Computed values

triclinic CoO<sub>3</sub>V in No. 2 by r²SCAN+U => Pugh's ratio B/G 2.46, longitudinal sound velocity 7.42 km s⁻¹, transverse elastic wave velocity v<sub>t</sub> 3.81 km s⁻¹, average acoustic velocity 4.27 km s⁻¹, Debye temperature (Θ<sub>D</sub>) 588 K, minimum lattice thermal conductivity κ<sub>min</sub> 1.8 W/(m·K)
BaAg4In4 in P42/nmc by r2SCAN => Ba 5d projected DOS at the Fermi level (states/eV per Ba atom) 0.66, Ag 4d projected DOS at the Fermi level (states/eV per Ag atom) 0.053, In 5s projected DOS at the Fermi level (states/eV per In atom) 0.090, In 5p projected DOS at the Fermi level (states/eV per In atom) 0.50
Ca8La8Mn7Fe8VO48 in P1 by r²SCAN+U => bulk modulus B 185 GPa
tetragonal Al<sub>2</sub>GaInP<sub>4</sub> in No. 82 by PBEsol => volume 21.5 Å³/atom